First-principles data

compound	space group	method	result
ReCN	P-6m2	DFT-r2SCAN	conventional cell volume 56.46 Å³; number of atoms in the cell 6
Bi24O41P2	P222, #16	DFT-r2SCAN	conventional cell volume 1073 Å³; number of atoms in the cell 67; volume per atom 16.02 Å³
InNY2	P6_3/mmc, #194	DFT-PBEsol	conventional cell volume 164.9 Å³; number of atoms in the cell 8
CaCo2Zn2	I4/mmm, #139	DFT-r2SCAN	conventional cell volume 166.1 Å³; number of atoms in the cell 10
In6TeSe3S4	P1	PET-OMat-S (machine-learned potential)	conventional cell volume 357.5 Å³; number of atoms in the cell 14
InO6ScY2	R3, #146	DFT (LDA)	conventional cell volume (hexagonal axes, Z = 3) 381.6 Å³
Cd2CuS6Sb2Tl	I-42m, #121	DFT-r2SCAN	conventional cell volume (48 atoms) 1216 Å³
AlGe2ScZn	P3m1, #156	DFT-r2SCAN	conventional cell volume (5 atoms) 94.45 Å³; volume per atom 18.89 Å³